## Mg2SrS3 [P-3m1, no. 164], Mg-on-Sr antisite
r²SCAN with HSE06 band edges results
unpaired electron count at charge +2: 0.00
unpaired electron count at charge +1: 1
unpaired electron count at charge 0: 0.00

## LiZn(CO3)(OH) [Pmn21, no. 31], N substitutional on O, site 2a: 0 0.15 0.2
r²SCAN with HSE06 band edges results
remark: further charges may be stable
unpaired electron count at charge 0: 1
unpaired electron count at charge -1: 0.00

## Zr3Ca2O8 [C2/m, no. 12], Nb substitutional on Zr, 4h site at (0, 0.26, 0.5)
r²SCAN with HSE06 band edges results
unpaired electron count at charge +1: 0.00
unpaired electron count at charge 0: 1
unpaired electron count at charge -1: 2

## zirconium tetrafluoride (ZrF4) [P21/c, no. 14], interstitial H atom
r²SCAN with HSE06 band edges results
unpaired electron count at charge +1: 0.00
unpaired electron count at charge 0: 1
unpaired electron count at charge -1: 0.00